DFT results

CaAl3Ge (space group I4mm) was studied in DFT (r2SCAN), where its unit cell volume (10 atoms) equals 205.2 Å³.

Within DFT (r2SCAN), Dy₁₂Si₁₂O₄₁ (space group C2/m) is found to have a unit cell volume of 1706 Å³ and a number of atoms in the cell of 130.

Within DFT (PBEsol), Zr₃HfN₄ (space group P4/mmm) is found to have a unit cell volume of 93.58 Å³ and a number of formula units Z of 1.

Within DFT (r2SCAN), PdMg₂Ba₂ (space group C2/c) is found to have a unit cell volume (20 atoms) of 665.0 Å³.